First-principles data

| Compound | Symmetry | Theory | Remark | Mean AM spin splitting at the HSE06 level [eV] |
|---|---|---|---|---|
| tin vanadium oxide SnV3O9 | Cc | a test of r2SCAN+U's magnetic order (no splitting calculated) | not an altermagnet | 0.000 |
| ytterbium protactinium oxide YbPaO3 | Pnma | a test of r2SCAN's magnetic order (no splitting calculated) | not an altermagnet, but too close in energy to one to be ranked | 0.000 |
| RuSbO4 | I41md | HSE06 | - | 0.083 |